Simulation summary

DFT-HSE06 run on MoNi3 (Pmmm, no. 47), lattice fixed to that of MoPt3 finished: computed bandgap = 0.00 eV
PBEsol+DMFT at 600 K with a fixed double counting, paramagnetic run on TcOsB4 (P-6m2, no. 187) finished: DMFT-calculated electronic gap of the paramagnet = 0.0 eV, m*/m_DFT from DMFT = 1.00, coefficient of the T-linear electronic heat capacity per formula unit in DMFT = 2.6 mJ/(mol K²), max. local √⟨m_z²⟩ (DMFT) = 1.67 Bohr magnetons, largest screened local moment along one axis from paramagnetic DMFT = 0.00 Bohr magnetons
DFT-r2SCAN run on Sr2Pd4InSi3 (P-4m2) finished: unscreened plasma energy of the conduction electrons = 4.70 eV, minimum unscreened plasma energy over polarizations = 3.79 eV, lowest plasmon energy ħω_pl = 12.81 eV, LSPR quality factor −ε′/ε″ (λ = 633 nm) = 0.78, solar absorptivity of the opaque material = 32 %, visible light transmittance of a 10 nm film = 38 %
DFT-r2SCAN run on SrLaInO4 (Pca21, no. 29) finished: position of the strongest infrared absorption band = 310 cm-1, IR intensity of the most intense mode = 686 km/mol, IR intensity summed over all modes = 5349 km/mol, highest polar LO phonon frequency = 624 cm-1